* Co2SbAsS2 (P21): PBEsol cell volume 179.3 Å³, number of formula units Z 2, volume per atom 14.94 Å³
* Hg1 O2 Pb1 Tl2 (P21/m): r2SCAN+rVV10 cell volume (12 atoms) 285.1 Å³
* BFN (Ba2FeNbO6) (Fm-3m): r2SCAN cell volume 534.4 Å³, number of formula units Z 4
* ilmenite-type TiSnO3 (R-3): r2SCAN+rVV10 cell volume (hexagonal axes) 456.6 Å³, number of atoms in the cell 30
* NaMn2FeO6 (C2/m): r2SCAN+U cell volume (Z = 2) 245.4 Å³
* Ca2 O8 P2 Zn1 (P-1): r2SCAN cell volume 168.5 Å³, number of formula units Z 1, volume per atom 12.96 Å³
* ferric sulfide (Fe2S3) (Cc): r2SCAN cell volume (Z = 4) 430.6 Å³
* HfNbN2 (P-6m2): PBEsol cell volume 43.56 Å³, number of formula units Z 1
* Mn2GeTaSe6 (P3): r2SCAN+rVV10 cell volume 453.2 Å³, number of atoms in the cell 20
* Al3 Ti4 (P6/mmm): PET-MAD-S 1.6 (machine-learned potential) cell volume (Z = 1) 113.7 Å³
* Al1 Ca1 O2 (P21/c): r2SCAN cell volume 1062 Å³, number of formula units Z 20
* Fe6O8(OH)2·H2O (C2): r2SCAN+U+rVV10 cell volume 759.4 Å³, number of atoms in the cell 84, volume per atom 9.040 Å³